Simulation summary

At the DFT (r2SCAN) level, YCuZnGa$_{2}$ intermetallic in I$\bar{4}$m2, #119 shows a unscreened plasma energy of free electrons of 6.17 eV, a least unscreened plasma energy over polarisations of 5.74 eV, a lowest plasmon of 14.00 eV, a plasmonic quality −ε1/ε2 at 633 nm of 0.07, a sunlight absorbed by an opaque piece of 40 % and a daylight through a 10 nm film of 33 %.